Calculations on Si on the Ga site (SiGa) in Ag₂GaAlO₄ (No. 164) (in equilibrium with the phases into which the crystal would decompose) with r²SCAN with HSE06 band edges yield a charge-state +1 formation energy (E_F at the VB maximum) of -0.38 eV and a charge-state 0 formation energy (E_F at the VB maximum) of 1.99 eV. Calculations on N on the S site (NS) in Cu₂ZnGeTe₃S (No. 8) (in the growth that favours it most) with r²SCAN+rVV10 with HSE06 band edges yield a defect formation enthalpy with the Fermi energy at midgap of 2.02 eV. With HSE06, we obtain for CsNaMnS₃ (No. 63) a calculated E_g^dir of 0.15 eV. With r²SCAN+rVV10, we obtain for BaBSe₃ (No. 12) a barium 5d density of states at the Fermi energy per eV per barium atom of 0.023, a boron 2p density of states at the Fermi energy per eV per boron atom of 0.012 and a selenium 4p density of states at the Fermi energy per eV per selenium atom of 0.14.